Computed values

KAuO2 (Cmcm) by r2SCAN+D4 => volume of the conventional unit cell (16 atoms) 296.7 Å³
SrLaAlO4 (Cmcm) by r²SCAN => volume of the conventional unit cell 355.3 Å³, number of atoms in the cell 28
MgPt (P213) by EAM (force field) => volume of the conventional unit cell (8 atoms) 143.8 Å³, volume per atom 17.98 Å³
BaBiO2Cl (Cmcm) by r²SCAN => volume of the conventional unit cell (Z = 4) 441.8 Å³
TaV2Ni6Zn3 (Cmmm) by HISS+SOC => volume of the conventional unit cell (Z = 2) 286.3 Å³
LaTaAs (P4/nmm) by SCAN => volume of the conventional unit cell (6 atoms) 135.5 Å³
rock salt TiN by revTPSS => volume of the conventional unit cell (8 atoms) 76.19 Å³, volume per atom 9.524 Å³
Mg4Pd4Pt5 (I4/m) by r²SCAN => volume of the conventional unit cell 398.3 Å³, number of formula units Z 2, volume per atom 15.32 Å³
HfTiMoO7 (Cmcm) by r²SCAN => volume of the conventional unit cell (Z = 4) 508.8 Å³
TaCu (Pnma) by r²SCAN => volume of the conventional unit cell (8 atoms) 119.2 Å³
NiAuIn2 (P2/m) by GGA-PBEsol => volume of the conventional unit cell 232.0 Å³, number of formula units Z 3
SrPtGa (P-6m2) by GGA-PBEsol => volume of the conventional unit cell (3 atoms) 70.49 Å³